First-principles data

GGA-PBEsol gives SrCuO2 [Cmcm] (-1% uniaxial strain parallel to [010]) (remark: doubtful) a volume per atom of 13.1 Å^3/atom.
HSE predicts that Zr2Ti2PdPt3Si4 [Fmm2] has a volume per atom of 17.7 Å^3/atom.
r2SCAN+rVV10 predicts that MgBe2S3 [Cc] has a volume per atom of 16.8 Å^3/atom.
SevenNet-0 (machine-learned potential) gives Li4La3SbO8 [I4mm] a volume per atom of 14.3 Å^3/atom.
optPBE-vdW gives In5AlP4Sb2 [Cm] (-1% uniaxial strain along [010]) a volume per atom of 28.8 Å^3/atom.
BEEF-vdW predicts that BeCd3Se4 [P-43m] has a volume per atom of 26.7 Å^3/atom.
r²SCAN predicts that Sr3Zn4Sn4 [Immm] has a volume per atom of 26.5 Å^3/atom.
vdW-DF3-opt1 predicts that PdNiAgIn2 [P3m1] (at 12 GPa) has a volume per atom of 16.4 Å^3/atom.
GGA-PBEsol gives Ca4Zr3PbO12 [Im-3m] a volume per atom of 14.0 Å^3/atom.
r2SCAN+rVV10 gives Rb4NaNp3S8 [R-3m] a volume per atom of 27.8 Å^3/atom.
r2SCAN+rVV10 predicts that Rb3TaTeSe3 [R3m] has a volume per atom of 36.4 Å^3/atom.
r2SCAN+U predicts that Ca3Mo2Si3O12 [Ia-3d] has a volume per atom of 11.6 Å^3/atom.
r²SCAN gives BeCu2PbSe4 [Ama2] a volume per atom of 22.5 Å^3/atom.
r²SCAN predicts that FeIrNi6 [P4/mmm] (remark: doubtful) has a volume per atom of 11.3 Å^3/atom.
HSE gives YRhCuZn [F-43m] a volume per atom of 17.0 Å^3/atom.
vdW-DF-cx predicts that VPtGe [P2_1/m] has a volume per atom of 14.6 Å^3/atom.